First-principles data

Task: estimate the r²SCAN result for Cr5Ir (P4/mmm) (-3% biaxial strain in the (100) plane) (remark: doubtful).
Answer: density of electronic states g(E) within roughly 0.2 eV on either side of the Fermi level 0.726 states/eV per atom, spin polarization near the Fermi level 85.94 %, max. atomic spin moment ms 2.747 Bohr magnetons, strain energy 21.50 meV per atom and ⟨σ∥⟩ (tension positive) -8.319 GPa

Q: What does r2SCAN+rVV10 give for PbGa2Br8 (C2/m)?
A: The average electron effective mass is 0.81 mₑ.

Q: What does r2SCAN+U with independent particles and HSE06's gap, where absorption reaches 1 per μm give for monoclinic FeO (#15) (gap: HSE06, wavelength: 496, thickness: 200) (remark: 1.16 eV above the gap)?
A: The threshold energy hν for an absorption coefficient of 1 per micron is 3.41 eV.

Task: estimate the r²SCAN result for monoclinic SnHgAg₂SeS₃ (#8).
Answer: crystal density 5.782 g/cc, mean NN distance 2.490 Å, cell parameter a 8.292 Å, unit-cell parameter b 8.166 Å, lattice constant c 7.295 Å and β (conventional cell) 124.3 °

Q: What does GGA-PBEsol give for monoclinic MgAu₂SiS₃Se (#8)?
A: The volume per atom is 21.2 A^3/atom.

Task: estimate the r2SCAN+D3(BJ)-ATM result for monoclinic Al₂In₂Te₅S (#8).
Answer: hole effective mass (harmonic mean over directions) 0.525 mₑ and enthalpy of mixing ΔH_mix from the Cmc21 end members InAlS₃ and InAlTe₃ 35.52 meV per atom

Q: What does r2SCAN+rVV10 give for amorphous Sb₅₃Te₄₇ (remark: a learned potential made the glass)?
A: The specific heat capacity in the harmonic approximation at 500 K is 0.199 J/g·K and the specific heat capacity in the harmonic approximation at 600 K is 0.199 J/g·K.

Task: estimate the r²SCAN result for monoclinic SnMgNd₂O₆ (#14).
Answer: stiffness coefficient c44 104 GPa, stiffness coefficient c55 84.6 GPa, stiffness coefficient c66 74.4 GPa, stiffness coefficient c15 1.5 GPa, stiffness coefficient c25 1.3 GPa and stiffness coefficient c35 -2.1 GPa

Task: estimate the r²SCAN result for cubic Au₄SrBa₃ (#229).
Answer: compression modulus 38 GPa

Task: estimate the MACE-MPA-0+D3(BJ) (machine-learned potential) result for tetragonal AuK₅O₂S (#123).
Answer: compression modulus 28 GPa

Q: What does HSE give for IO2F (P212121)?
A: The ε_inf is 3.88, the index of refraction (n) is 1.97, the birefringence Δn is 0.189, the reflectance R (hν < Eg) is 0.107 and the electronic polarizability is 6.64 Å³ per formula unit.

Task: estimate the r²SCAN result for ThCoSn (P4/nmm).
Answer: maximum atomic magnetic moment μ_max 1.39 Bohr magnetons, volume magnetization μ0M 0.21 T, modulus of the electron spin polarization P(EF) 2 % and ferromagnetic stabilization energy relative to the lowest competing magnetic order 22 meV per magnetic atom

Q: What does r2SCAN+rVV10 give for amorphous Si43N31H26 at 2.495 g/cm³ (remark: a learned potential made the glass)?
A: The isotropic pressure is 3.0 GPa.

Q: What does GGA-PBEsol give for IrPtCu2Al4 (P3m1)?
A: The density of electronic states g(E) within roughly 0.2 eV on either side of the Fermi level is 0.290 states/eV per atom, the Hill-averaged shear modulus GH is 48.15 GPa, the Young's modulus (Voigt–Reuss–Hill average) is 131.4 GPa, the second-order elastic constant C11 is 240.5 GPa, the second-order elastic constant C12 is 131.9 GPa and the second-order elastic constant C13 is 108.2 GPa.

Task: estimate the r2SCAN+rVV10 result for monoclinic Ba₃Se₄I₂ (#15).
Answer: I rms displacement from equilibrium along a, ⟨u_a²⟩^(1/2), at 298 K 0.166 Å, rms vibrational amplitude of I in the b direction at 298 K 0.134 Å and root mean square atomic displacement (I, ∥ c, 298 K) 0.169 Å

Task: estimate the r²SCAN result for tetragonal Ti₃Ho₂Si₄ (#92) (remark: metallic, and in good metals electrons carry most of the heat).
Answer: bulk/shear modulus ratio 1.40, longitudinal wave speed cL 6.20 km s⁻¹, transverse elastic wave velocity vt 3.75 km s⁻¹, average speed of sound 4.15 km s⁻¹, Debye temperature 474 K and minimum lattice thermal conductivity κ_min 1.1 W m-1 K-1

Q: What does r2SCAN with HSE06 band edges give for Ba(OH)Br (Pnma) (remark: only lower bounds)?
A: The p-type doping limit above the VBM is 1.62 eV.

Q: What does GGA-PBEsol give for trigonal MnTiAs₂ (#164)?
A: The spin-resolved e-ph coupling parameter λ (minority spin) is 0.40 and the minority-spin transport electron-phonon coupling constant is 0.44.

Task: estimate the GGA-PBEsol result for orthorhombic Pd₃Ba₂ (#71).
Answer: frequency of the lowest Γ-point optical mode (negative values denote imaginary frequencies) 63.13 1/cm

Task: estimate the PET-OMat-S (machine-learned potential) result for rhombohedral CdCa₂SeO₆ (#148).
Answer: volume per atom 12.6 A^3/atom

Q: What does r²SCAN give for Ca2LaCu2Zn2Si4 (Immm)?
A: The stiffness coefficient c44 is 42.3 GPa, the stiffness coefficient c55 is 62.9 GPa and the stiffness coefficient c66 is 47.0 GPa.

Q: What does r2SCAN with HSE06 band edges give for the point defect Ndᵢ in monoclinic NdB₃O₆ (#15) (remark: 4f levels left out)?
A: The trap level Et − Ev (+3/+2) is 4.16 eV, the trap depth Ec − Et (+3/+2) is 3.23 eV, the trap level Et − Ev (0/-1) is 6.17 eV and the trap level Et − Ev (-1/-2) is 6.26 eV.

Q: What does HSE give for tetragonal Cu₂NiSi (#139)?
A: The computed band-gap energy is 0.00 eV.

Task: estimate the r2SCAN+D3(BJ) result for a sheet of HfTeSe4 (C2/m) (3 layers).
Answer: energy of cleavage 0.34 J/m2

Q: What does r²SCAN give for defect chalcopyrite SnHg₂Se₄?
A: The κph,a (300 K, r2SCAN BTE) is 1.02 W m-1 K-1, the κph(300 K) parallel to b from the Peierls–Boltzmann equation at the r²SCAN level is 1.02 W m-1 K-1, the κL,c(300 K) from DFT (r2SCAN) + phonon BTE is 0.81 W m-1 K-1, the thermal-conductivity-weighted median phonon mean free path at room temperature from r2SCAN BTE calculations is 57.2 nm, the mean κ_lat at room temperature with no phonon–isotope scattering (r2SCAN phonon BTE) is 0.96 W m-1 K-1 and the relative weight of four-phonon processes in the scattering of heat-conducting phonons at room temperature (r2SCAN Boltzmann transport) is 20.4 %.

Task: estimate the GGA-PBE result for spherocobaltite (CoCO₃).
Answer: Co spin moment 2.49 Bohr magnetons

Task: estimate the r²SCAN result for hexagonal AlTi₆As₂ (#189).
Answer: ρ × λ (worst axis) 55.6 ×10⁻¹⁶ Ω m²

Task: estimate the r2SCAN+rVV10 and r2SCAN result for orthorhombic HgAg₂SI₂ (#36).
Answer: stiffness coefficient c44 2.4 GPa, stiffness coefficient c55 6.5 GPa and stiffness coefficient c66 6.0 GPa

Task: estimate the PET-OMAD-S (machine-learned potential) result for trigonal SbGa₅N₅As (#156) (remark: doubtful: it includes the strain energy of another functional's geometry).
Answer: formation energy from the elements -0.41 eV per atom

Q: What does r²SCAN give for tetragonal NiHfGe₂ (#129)?
A: The volume per atom is 15.8 A^3/atom.

Q: What does r²SCAN give for tetragonal Pt₁₂VY₃ (#123)?
A: The dNN(Pt–Pt) is 2.73 Å, the nearest-neighbour bond length d(V–Pt) is 2.73 Å and the nearest-neighbour bond length d(Y–Pt) is 2.86 Å.

Q: What does r2SCAN+rVV10 give for orthorhombic ZnCd₂Te₂Se (#36) (absolute temperature 300 K)?
A: The lattice contribution to the thermal conductivity along a within one grain of size 100 nm is 1.6 W m-1 K-1, the κL along b in a single 100 nm grain is 1.7 W m-1 K-1 and the lattice thermal conductivity along the c axis within a single 100 nm grain is 1.8 W m-1 K-1.